First-principles data

wurtzite gallium nitride (P6₃mc, hexagonal), As–Be complex (AsN–BeGa) by HSE06 hybrid DFT (remark: As_N–Be_Ga can rearrange into a lower defect; shallow levels aren't counted) -> lowest stable net charge -1 e